nickel metavanadate in P2/m / r²SCAN+U / volume of the conventional unit cell 658.8 Å³ / number of formula units Z 6
gold in R-3m / GGA-PBEsol / volume of the conventional unit cell (hexagonal axes) 153.2 Å³ / number of atoms in the cell 9 / volume per atom 17.03 Å³
AlB2-type chromium diboride / MS-PBEl / volume of the conventional unit cell (Z = 1) 23.65 Å³
CaRbAs in P4/nmm / r²SCAN+rVV10 / volume of the conventional unit cell 206.3 Å³ / number of formula units Z 2